DFT results

Calculations on Cs2Ce(AsO4)2 (No. 141) with r2SCAN meta-GGA yield a formation energy relative to the convex hull of 0.0 meV/atom, an energy of cohesion of 4.75 eV atom⁻¹ and a crystallographic density D_x of 4.65 g cm⁻³.

With r2SCAN+rVV10, we obtain for cubic ZnS(110) with a cementite-type Cr3C(011) overlayer a shortest distance across the interface of 2.25 Å and a dipole potential step across the interface of 0.297 eV.

With HSE06+SOC, we obtain for holes in CdZnO2 (P-4m2) a thermoelectric power at 900 K and a carrier density of 1e+18 cm⁻³ of 795 μV/K, a thermoelectric power at 900 K and a carrier density of 1e+19 cm⁻³ of 598 μV/K, a thermoelectric power at 900 K and a carrier density of 1e+20 cm⁻³ of 402 μV/K and a thermoelectric power at 900 K and a carrier density of 1e+21 cm⁻³ of 220 μV/K.

Calculations on a Sm-for-Zn substitution in Zn2SnSe4 (No. 82) (Wyckoff position 2a at (0, 0, 0), chemical potentials most favourable to the defect) with r2SCAN+rVV10 with HSE06 band edges yield a charge-state +1 formation energy (E_F at the VB maximum) of 0.86 eV, a charge-state 0 formation energy (E_F at the VB maximum) of 2.49 eV and a charge-state -1 formation energy (E_F at the VB maximum) of 4.25 eV.

Calculations on K2LiBiCl6 (No. 14) with r2SCAN+rVV10 yield an occupied Cl 3p band center relative to the valence band maximum of -1.54 eV.

With HSE06 hybrid DFT, we obtain for Sn2MoF8 (P-1) a calculated smallest direct gap of 2.21 eV.

Calculations on Zr2Co (No. 140) with r2SCAN meta-GGA yield a net spin moment of 0.00 μB/atom.

With DFT-LDA, we obtain for MgAuSb (No. 216) an average volume per atom of 21.7 Å³ per atom.